Simulation summary

We ran r²SCAN on D019 YAl3 (space group P63/mmc) and found that its conventional cell volume is 157.4 Å³, its number of atoms in the cell is 8 and its volume per atom is 19.67 Å³.
We ran r²SCAN on rock-salt GaN (space group Fm-3m) and found that its conventional cell volume is 75.40 Å³, its number of formula units Z is 4 and its volume per atom is 9.425 Å³.
When Ti2Mo (space group P-3m1, no. 164) is calculated with PBE, the conventional cell volume (Z = 1) is 48.93 Å³.
We ran r²SCAN on CuRh2Al (space group Fm-3m, no. 225) and found that its conventional cell volume (Z = 4) is 207.3 Å³ and its volume per atom is 12.96 Å³.